DFT results

r2SCAN meta-GGA gives MgSc6Te2 (P-62m, hexagonal) a minimum scandium–magnesium bond distance d_min of 2.84 angstrom and a minimum scandium–tellurium bond distance d_min of 2.96 angstrom.